Ta4SnC2 (Cmcm), element: Ta by r2SCAN, harmonic → upper-to-lower edge frequency ratio of the lowest phonon band gap (r2SCAN, 1 if no gap) 2.2, E_ZPE (r2SCAN) 49.2 meV/atom, phonon entropy at 298 K calculated with r2SCAN 200.2 J/(mol K), Ta phonon band center from r2SCAN 134 cm^-1, average force constant of the Ta atoms from the r2SCAN meta-GGA 240 N/m, RMS displacement of Ta along one axis at 0 K (r2SCAN) 0.0289 Å
UCr6P4 (Pmmn) by r2SCAN → formation energy relative to the convex hull 23 meV/atom, atomisation energy per atom 4.18 eV atom⁻¹, total density of states (TDOS) at EF 0.48 per eV per atom, bare electronic specific heat coefficient γ 12.5 mJ/(mol K²), ρ 7.22 g/cm3, SOC-corrected formation energy -0.555 eV atom⁻¹
infinite-layer SrCuO2 (P4/mmm), +1.5% uniaxial strain along [001], other dimensions held by PBEsol+DMFT → Sommerfeld parameter γ 2.788 mJ/(mol K²)
PdNi4 (I4/m), (110) surface, 8.0 Å film by PBEsol+DMFT → Sommerfeld parameter γ 129.75 mJ/(mol K²)